1. tetragonal Au₃Pd₄Mn (I4/mmm, #139): PBEsol electron-phonon mass enhancement parameter λ of minority-spin carriers 0.14, minority-spin transport electron-phonon coupling constant 0.14
2. tetragonal RhNdSi₃ (I4mm, #107): r2SCAN electron-phonon coupling strength 0.51, relative contribution of the three lowest phonon branches to λ 21 %, superconducting Tc without 4f moments 1.7 K, superconducting critical temperature Tc in anisotropic theory with 4f magnetism ignored 1.9 K, Tc (McMillan, no 4f moments) 2.0 K, superconducting Tc^AD with 4f magnetism ignored 2.0 K
3. Sr3Pd2P4 (C2/m): r2SCAN electron-phonon coupling strength 0.68, relative contribution of the three lowest phonon branches to λ 25 %, superconducting transition temperature 3.9 K, anisotropic Tc 6.5 K, Tc (McMillan) 4.2 K, Allen-Dynes superconducting critical temperature 4.4 K
4. hexagonal CoZr₆As₂ (P6̄2m, #189): r2SCAN electron-phonon coupling strength 0.52, relative contribution of the three lowest phonon branches to λ 30 %, superconducting transition temperature 1.5 K, anisotropic Tc 1.6 K, Tc (McMillan) 1.7 K, Allen-Dynes superconducting critical temperature 1.7 K
5. orthorhombic NiYGe (Pnma, #62): r2SCAN electron-phonon coupling strength 0.43, relative contribution of the three lowest phonon branches to λ 16 %, superconducting transition temperature 0.48 K, anisotropic Tc 0.54 K, Tc (McMillan) 0.54 K, Allen-Dynes superconducting critical temperature 0.55 K
6. orthorhombic Nb₁₄Ba₄O₂₃ (Cmmm, #65): PBEsol electron-phonon coupling strength 0.33, relative contribution of the three lowest phonon branches to λ 5 %, superconducting transition temperature 0.00 K, anisotropic Tc 0.21 K, electronic heat capacity coefficient renormalised by electron-phonon coupling 22 mJ/(K² mol of formula units), N(EF) for both spins 0.17 per eV per atom
7. tetragonal AgPt₄Fe₃ (P4/mmm, #123): PBEsol electron-phonon mass enhancement parameter λ of minority-spin carriers 0.45, minority-spin transport electron-phonon coupling constant 0.49
8. tetragonal PdHf₂Sb₃ (P4̄m2, #115): r2SCAN electron-phonon coupling strength 0.59, relative contribution of the three lowest phonon branches to λ 28 %, superconducting transition temperature 1.7 K, anisotropic Tc 1.8 K, Tc (McMillan) 1.8 K, Allen-Dynes superconducting critical temperature 1.9 K